DFT results

## tetragonal CuBaO2 in P4_2/mmc, #131
r2SCAN+U, harmonic results
r2SCAN+U top-to-bottom frequency ratio of the first phonon gap (1 if gapless): 1
r2SCAN+U ZPE: 46.3 meV atom⁻¹
r2SCAN+U vibrational entropy S_vib at 298 K: 104.0 J/(mol K)

## orthorhombic Mn5VTa6 in Cmmm, #65
r2SCAN meta-GGA results
energy above the convex hull: 42 meV atom⁻¹
cohesive energy of the solid: 5.81 eV/atom
DOS at the Fermi level: 0.39 per eV per atom
unrenormalized Sommerfeld coefficient γ0: 11.0 mJ/(mol K²)
crystallographic density Dx: 13.57 g cm⁻³
formation energy E_f calculated with spin–orbit coupling (SOC): -0.106 eV/atom

## tetragonal VInCd2As4 in I-4, #82
PBEsol+DMFT results
Sommerfeld constant: 1.432 mJ/(mol K²)

## tetragonal ordered Rb0.25Na0.75Li3SiO4 in I4/m, #87
r2SCAN meta-GGA results
S_vib(50 K): 6.3 J/(mol K)
S_vib(100 K): 29.7 J/(mol K)
S_vib(200 K): 89.1 J/(mol K)
S_vib(298 K): 144.0 J/(mol K)
S_vib(600 K): 270.9 J/(mol K)
S_vib(1000 K): 378.0 J/(mol K)

## cubic ZnMoZrHf(110) in F-43m, #216, t_film = 4.7 Å
PBEsol+DMFT results
Sommerfeld constant: 12.808 mJ/(mol K²)

## rhombohedral MoZrAlS5 in R3m, #160
PET-OMat, harmonic, on a structure that the potential relaxed and DFT didn't results
MLIP ratio of the top to the bottom of the first phonon gap (1 if gapless): 1
zero-point energy from a machine-learned potential: 45.7 meV atom⁻¹
vibrational entropy at 298 K by a learned potential: 201.6 J/(mol K)

## cubic Pt2Nb3N in P4_132, #213
r2SCAN meta-GGA results
energy above the convex hull: 20 meV atom⁻¹
cohesive energy of the solid: 6.81 eV/atom
DOS at the Fermi level: 0.68 per eV per atom
unrenormalized Sommerfeld coefficient γ0: 9.66 mJ/(mol K²)
crystallographic density Dx: 13.07 g cm⁻³
formation energy E_f calculated with spin–orbit coupling (SOC): -0.901 eV/atom

## tetragonal Pd6NbMg in P4/mmm, #123
r2SCAN meta-GGA results
energy above the convex hull: 0.0 meV atom⁻¹
cohesive energy of the solid: 4.62 eV/atom
DOS at the Fermi level: 0.30 per eV per atom
unrenormalized Sommerfeld coefficient γ0: 5.60 mJ/(mol K²)
crystallographic density Dx: 10.33 g cm⁻³

## orthorhombic GeW6O18 in Amm2, #38
r2SCAN+U results
energy above the convex hull: 48 meV atom⁻¹
DOS at the Fermi level: 0.05 per eV per atom
unrenormalized Sommerfeld coefficient γ0: 3.0 mJ/(mol K²)
crystallographic density Dx: 6.66 g cm⁻³
DOS(EF) (with SOC): 0.06 per eV per atom

## Pd4SnBi in F-43m, on the lattice of Ag4SnBi
PBEsol+DMFT results
Sommerfeld constant: 25.122 mJ/(mol K²)

## Heusler GaVNi2
r2SCAN meta-GGA results
S_vib(50 K): 14.8 J/(mol K)
S_vib(100 K): 46.0 J/(mol K)
S_vib(200 K): 99.2 J/(mol K)
S_vib(298 K): 135.6 J/(mol K)
S_vib(600 K): 202.8 J/(mol K)
S_vib(1000 K): 253.2 J/(mol K)

## tetragonal Fe5Si in P4/mmm, #123
r2SCAN meta-GGA results
energy above the convex hull: 55 meV atom⁻¹
cohesive energy of the solid: 4.77 eV/atom
DOS at the Fermi level: 0.48 per eV per atom
unrenormalized Sommerfeld coefficient γ0: 6.78 mJ/(mol K²)
crystallographic density Dx: 7.37 g cm⁻³

## tetragonal BiMgSrH in P4/nmm, #129, element: H
r2SCAN, harmonic results
upper edge divided by lower edge of the lowest-frequency gap in the r2SCAN phonon spectrum (set to 1 without a gap): 1.23
zero-point vibrational energy (ZPVE) from the r2SCAN meta-GGA: 53.2 meV atom⁻¹
vib. entropy (298 K, r2SCAN): 128.0 J/(mol K)
mean vibration frequency of hydrogen atoms with the r²SCAN meta-GGA: 758 cm⁻¹
average force constant of the H atoms from the r2SCAN meta-GGA: 34 N/m
RMS displacement of H along one axis at 0 K (r2SCAN): 0.1505 Å

## tetragonal Be3AgCu4 in P4/mmm, #123
a learned potential, harmonic, on a structure that the potential relaxed and DFT didn't results
MLIP ratio of the top to the bottom of the first phonon gap (1 if gapless): 1.81
zero-point energy from a machine-learned potential: 46.2 meV atom⁻¹
vibrational entropy at 298 K by a learned potential: 212.8 J/(mol K)

## ScTiIrZn in F-43m
r2SCAN meta-GGA results
energy above the convex hull: 72 meV atom⁻¹
cohesive energy of the solid: 4.98 eV/atom
DOS at the Fermi level: 0.49 per eV per atom
unrenormalized Sommerfeld coefficient γ0: 4.60 mJ/(mol K²)
crystallographic density Dx: 9.00 g cm⁻³
formation energy E_f calculated with spin–orbit coupling (SOC): -0.654 eV/atom

## La3CuGa3 in C2/m
r2SCAN meta-GGA results
energy above the convex hull: 22 meV atom⁻¹
cohesive energy of the solid: 4.05 eV/atom
DOS at the Fermi level: 0.55 per eV per atom
unrenormalized Sommerfeld coefficient γ0: 9.10 mJ/(mol K²)
crystallographic density Dx: 6.46 g cm⁻³

## NiTi3V2(PO4)6 in R3
r2SCAN+U results
S_vib(50 K): 25 J/(mol K)
S_vib(100 K): 119 J/(mol K)
S_vib(200 K): 342 J/(mol K)
S_vib(298 K): 547 J/(mol K)
S_vib(600 K): 1030 J/(mol K)
S_vib(1000 K): 1447 J/(mol K)

## orthorhombic TlRu2Th2 in Cmmm, #65
r2SCAN meta-GGA results
energy above the convex hull: 0.0 meV atom⁻¹
cohesive energy of the solid: 5.79 eV/atom
DOS at the Fermi level: 0.69 per eV per atom
unrenormalized Sommerfeld coefficient γ0: 8.10 mJ/(mol K²)
crystallographic density Dx: 12.08 g cm⁻³
formation energy E_f calculated with spin–orbit coupling (SOC): -0.498 eV/atom

## cubic LaB6 in Pm-3m, #221
r2SCAN meta-GGA results
energy above the convex hull: 0.0 meV atom⁻¹
cohesive energy of the solid: 6.50 eV/atom
DOS at the Fermi level: 0.11 per eV per atom
unrenormalized Sommerfeld coefficient γ0: 1.89 mJ/(mol K²)
crystallographic density Dx: 4.72 g cm⁻³
experiment: cohesive energy = 6.249 eV per atom (atomisation enthalpy at 298 K, laser-induced fluorescence), Sommerfeld coefficient = 2.303 mJ/(mol K²) (single crystal, low-temperature specific heat), density = 4.76 g/cm³ (cubic, 298 K)

## amorphous 24.7Li2O–75.3B2O3 (mol%)
r2SCAN+rVV10 results
remark: a learned potential made the glass
vibrational entropy at 300 K: 1.48 k_B per atom
zero-point energy per atom: 122 meV atom⁻¹

## tetragonal Zn12Ca in I4/mmm, #139
a learned potential, harmonic, on a structure that the potential relaxed and DFT didn't results
MLIP ratio of the top to the bottom of the first phonon gap (1 if gapless): 1
zero-point energy from a machine-learned potential: 23.9 meV atom⁻¹
vibrational entropy at 298 K by a learned potential: 514 J/(mol K)

## triclinic AuMgF5 in P-1, #2
r2SCAN meta-GGA results
heat capacity at constant volume (50 K): 33.6 J/(mol K)
heat capacity at constant volume (100 K): 72.8 J/(mol K)
heat capacity at constant volume (200 K): 120.4 J/(mol K)
heat capacity at constant volume (298 K): 142.8 J/(mol K)
heat capacity at constant volume (600 K): 165.2 J/(mol K)
heat capacity at constant volume (1000 K): 170.8 J/(mol K)

## Co2BaSi2, film, in (101) orientation,, film thickness ~11 Å, plane indexed on the ordered lattice
PBEsol+DMFT results
Sommerfeld constant: 7.620 mJ/(mol K²)

## orthorhombic Mo11V in Immm, #71
r2SCAN meta-GGA results
energy above the convex hull: 0.0 meV atom⁻¹
cohesive energy of the solid: 5.59 eV/atom
DOS at the Fermi level: 0.50 per eV per atom
unrenormalized Sommerfeld coefficient γ0: 14.2 mJ/(mol K²)
crystallographic density Dx: 9.92 g cm⁻³